We ran r2SCAN+U on a (001)-oriented surface of Sr2FeTaO6 in P21/c (2 O termination above FeTa, from the bulk band edges) and found that its CBM depth below vacuum is 3.71 eV.

We ran r²SCAN on WMnRh6 in P4/mmm and found that its total magnetic moment per atom is 0.48 Bohr magnetons per atom.

We ran EAM (force field) on Cu2Al3 in P-3m1 (uniaxial [11-20] strain of +1%) and found that its volume is 13.8 Å^3/atom.

We ran r²SCAN on NaNbSeS in P63mc (at 300 K) and found that its lattice thermal conductivity along the a axis within a single 100 nm grain is 9.1 W m-1 K-1, its b-axis lattice thermal conductivity of a single 100 nm grain is 9.1 W m-1 K-1 and its lattice thermal conductivity κ_L of an individual 100 nm crystallite along the c axis is 2.2 W m-1 K-1.

When vanadium at the Ca position in CaAs2O6 in P-31m is calculated with r2SCAN with HSE06 band edges (remark: further charges may be stable), the number of unpaired electrons in the +3 charge state is 0.00, the number of unpaired electrons in the +2 charge state is 1, the number of unpaired electrons in the +1 charge state is 2 and the number of unpaired electrons in the 0 charge state is 3.

We ran r2SCAN+rVV10 on Cs2SeI4 in I4/mmm and found that its rate of change of the band gap with pressure is -113 meV/GPa, its computed V(dE_g/dV) is 1.09 eV, its computed logarithmic volume derivative of the minimum direct bandgap is 0.75 eV and its bulk modulus (K) is 9.6 GPa.

When CuSc6Se5 in C2/m is calculated with r²SCAN, the shear modulus is 52.0 GPa, the E-modulus is 128 GPa, the ν is 0.23, the crystallographic density D_x is 4.97 g/cm³, the bulk modulus (K) is 79.0 GPa and the universal anisotropy index (5G_V/G_R + K_V/K_R − 6) is 0.36.

We ran r2SCAN+rVV10 with HSE06 band edges on antisite Cu on the La sublattice (CuLa) in La3CuSiSe7 in P63 and found that its (-1/-2) level relative to the valence band maximum is 0.81 eV and its (-1/-2) level's depth below the conduction band minimum is 1.47 eV.

We ran r²SCAN on ordered ZnSiSb0.5As1.5 in C2 (300 K) and found that its phonon thermal conductivity along the a axis is 16 W m-1 K-1, its b-direction phonon thermal conductivity k_ph is 16 W m-1 K-1 and its κ_L,c is 17 W m-1 K-1.

When KBi(NH3) in Cm is calculated with r²SCAN, the nearest-neighbour bond length d(N–H) is 1.02 Å, the nearest-neighbour bond length d(K–N) is 2.97 Å and the shortest Bi–Bi bond length is 3.05 Å.

We ran r²SCAN on Cr3Rh7 in C2/m and found that its single-crystal elastic constant C44 is 177 GPa, its single-crystal elastic constant C55 is 108 GPa, its single-crystal elastic constant C66 is 176 GPa, its single-crystal elastic constant C15 is 28.3 GPa, its single-crystal elastic constant C25 is 0.8 GPa and its single-crystal elastic constant C35 is -31.7 GPa.

We ran BEEF-vdW on FeGa in Cmcm (remark: not the ground state) and found that its density of states within about 0.2 eV of the Fermi energy is 0.821 states/eV per atom, its average electron speed at the Fermi level is 2.982 10⁵ m/s, its spin polarization around the Fermi energy is -49.82 % and its highest spin magnetic moment among all atomic sites is 2.141 Bohr magnetons.

We ran r²SCAN on Ir5PdAl6 in Cmmm and found that its Ir 5d electron count per atom (filled states) is 8.2, its centroid of the occupied Ir 5d PDOS (E_F = 0) is -3.95 eV, its Pd 4d electron count per atom (filled states) is 9.3, its centroid of the occupied Pd 4d PDOS (E_F = 0) is -4.61 eV, its Al 3p electron count per atom (filled states) is 2.1 and its centroid of the occupied Al 3p PDOS (E_F = 0) is -5.45 eV.

We ran r²SCAN on SrIr in P63/mmc and found that its CIE L* is 70, its a* coordinate in CIELAB color space is -1, its yellowness (b*) is -2 and its CIELAB chroma C* is 2.

We ran HSE on zinc-blende InSb in F-43m and found that its total magnetic moment per atom is 0.00 Bohr magnetons per atom.

We ran r²SCAN on Ra2YOsO6 in Fm-3m and found that its distance to the convex hull is 0.0 meV per atom, its cohesive energy (E_coh) is 5.93 eV per atom, its crystallographic density D_x is 9.09 g/cm³ and its formation enthalpy with spin-orbit coupling is -2.704 eV per atom.

When NbFeB in P-62m is calculated with r²SCAN, the heat of formation is -0.51 eV per atom.

When Ce2PdSi3 in P6/mmm is calculated with r²SCAN, the Ce 5d partial density of states at the Fermi level per eV per Ce atom is 0.49, the Ce 4f partial density of states at the Fermi level per eV per Ce atom is 1.19, the Pd 4d partial density of states at the Fermi level per eV per Pd atom is 0.11 and the Si 3p partial density of states at the Fermi level per eV per Si atom is 0.098.

When TiNbC in P-3m1 (4 + 4 superlattice) is calculated with MS-B86bl (remark: doubtful: it includes the strain energy of another functional's geometry), the heat of formation is -0.59 eV per atom.

We ran r2SCAN with HSE06 band edges on Sr at the Ag position (SrAg) in AgMg2GaS4 in I-42m (at the allowed chemical potentials that minimize its formation energy) and found that its defect formation energy E^f for a mid-gap Fermi level is 1.55 eV.

When La5Ag2In in I4/mcm is calculated with r²SCAN, the shear modulus is 14.0 GPa, the E-modulus is 37.7 GPa, the ν is 0.35, the crystallographic density D_x is 6.77 g/cm³, the bulk modulus (K) is 40.8 GPa and the universal anisotropy index (5G_V/G_R + K_V/K_R − 6) is 0.45.

We ran r²SCAN on Y3Si4 in Cmcm and found that its unscreened plasma energy of the conduction electrons is 3.17 eV, its smallest principal Drude plasma energy ħω_p is 2.70 eV, its lowest plasmon energy is 15.47 eV, its solar absorptivity of the opaque material is 46 %, its VLT (10 nm film) is 24 % and its width of the hyperbolic region is 0.00 eV.

We ran r²SCAN on Ca2Au2Sn in Immm and found that its product of resistivity and electron mean free path along the least favourable axis is 63.1 ×10⁻¹⁶ Ω m².

When Mo3Rh2Co in P-6m2 is calculated with DFT-LDA, the density of states within about 0.2 eV of the Fermi energy is 1.006 states/eV per atom, the spin polarization around the Fermi energy is -5.74 % and the highest spin magnetic moment among all atomic sites is 0.395 Bohr magnetons.